Computed values

Crystal  Space group  Theory  Result
CoNiAsI  P3m1  rev-vdW-DF2  conventional cell volume (4 atoms) 81.39 Å³
EuMgAsF  P4/nmm, tetragonal  r²SCAN  conventional cell volume 161.8 Å³; number of atoms in the cell 8
Eu5ZrSn4O15  R-3m  PBE+U  conventional cell volume (hexagonal axes) 1050 Å³; number of formula units Z 3
LuOBr  R-3m, rhombohedral  PBE  conventional cell volume (hexagonal axes) 402.3 Å³; number of formula units Z 6